DFT results

Ba4In2Te5Se3 [P1]
functional: GGA-PBEsol
unit-cell volume (14 atoms): 480.4 Å³

LiBa3Mg [Pmc21]
functional: GGA-PBEsol
unit-cell volume: 452.9 Å³
number of atoms in the cell: 10

Mg2PdSn [F-43m]
functional: r²SCAN
unit-cell volume (16 atoms): 297.4 Å³

MgZn3Se2Te2 [Pmm2]
functional: SevenNet-l3i5 (machine-learned potential)
unit-cell volume: 220.0 Å³
number of atoms in the cell: 8

Fe7Ir [I4/mmm]
functional: r²SCAN
unit-cell volume (Z = 2): 195.9 Å³
volume per atom: 12.24 Å³

Ni6CuAgGa4 [I4/mmm]
functional: PET-OMat-S (machine-learned potential)
remark: doubtful: it relaxed to a cell whose proportions differ from the given one's by over 8%
unit-cell volume (Z = 2): 299.7 Å³
volume per atom: 12.49 Å³

TaIrO4 [Cmmm]
functional: CHGNet 0.3.0 (machine-learned potential)
unit-cell volume (12 atoms): 139.6 Å³
volume per atom: 11.63 Å³

LaMg2Pd2Ga2 [R-3m]
functional: r²SCAN
unit-cell volume (hexagonal axes): 424.0 Å³
number of atoms in the cell: 21

LiFePd2 [P4/mmm]
functional: r²SCAN
unit-cell volume (4 atoms): 54.16 Å³

TaNb3C2N2 [Pmm2]
functional: GGA-PBEsol
unit-cell volume: 87.59 Å³
number of formula units Z: 1
volume per atom: 10.95 Å³

YGa3O6 [R3]
functional: GFN1-xTB (tight binding)
unit-cell volume (hexagonal axes): 296.6 Å³
number of formula units Z: 3

Zr4TlC2Bi3 [R-3m]
functional: r²SCAN
unit-cell volume (hexagonal axes, Z = 6): 1362 Å³

calcite-type TiBO3 [R-3c]
functional: r2SCAN+rVV10
unit-cell volume (hexagonal axes): 279.9 Å³
number of atoms in the cell: 30
volume per atom: 9.330 Å³

ZnGa2Al4 [P21/m]
functional: r²SCAN
unit-cell volume (14 atoms): 235.2 Å³

Ag2CdPbS2Se2 [Fmm2]
functional: HSE12+SOC
unit-cell volume: 863.7 Å³
number of formula units Z: 4
volume per atom: 26.99 Å³

ZnSbSe2I [C2/m]
functional: GGA-PBEsol
unit-cell volume (Z = 4): 508.1 Å³

MgIn5 [P-62m]
functional: PET-OMAD-S (machine-learned potential)
unit-cell volume (6 atoms): 148.4 Å³

Nb12CrGa5C6 [Amm2]
functional: r²SCAN
unit-cell volume: 696.5 Å³
number of formula units Z: 2

CsAgMgSe2 [P-4m2]
functional: r²SCAN
unit-cell volume: 156.8 Å³
number of formula units Z: 1

ZrTi2V2N5 [I4/mmm]
functional: GGA-PBEsol
unit-cell volume: 191.6 Å³
number of atoms in the cell: 20

Sr2Si5N8 [Pmn21]
functional: GGA-PBE
unit-cell volume (Z = 2): 371.7 Å³

HfWO5 [Pmc21]
functional: rev-vdW-DF2
unit-cell volume: 226.9 Å³
number of formula units Z: 2

LaNb2O6 [P-1]
functional: r²SCAN
unit-cell volume: 258.3 Å³
number of formula units Z: 2
volume per atom: 14.35 Å³

tetragonal SiS2
functional: MS2
unit-cell volume (12 atoms): 269.7 Å³